Calculated properties

## Zr2Ni9Ge [P4/mmm]
r2SCAN meta-GGA results
orbital-resolved DOS at EF for Zr 4d (eV⁻¹ per Zr atom): 0.087
orbital-resolved DOS at EF for Ni 3d (eV⁻¹ per Ni atom): 0.13
orbital-resolved DOS at EF for Ge 4s (eV⁻¹ per Ge atom): 0.011
orbital-resolved DOS at EF for Ge 4p (eV⁻¹ per Ge atom): 0.28

## AgPt₄Fe [P4/mmm, #123]
r2SCAN meta-GGA results
orbital-resolved DOS at EF for Fe 3d (eV⁻¹ per Fe atom): 0.75
orbital-resolved DOS at EF for Pt 5d (eV⁻¹ per Pt atom): 0.51
orbital-resolved DOS at EF for Ag 4d (eV⁻¹ per Ag atom): 0.099